Laboratory data

Experiments find that URhGe has a Sommerfeld coefficient of 162.9 mJ/(mol K²).
Experiment gives CePd5Al2 a Sommerfeld coefficient of 56 mJ/(mol K²).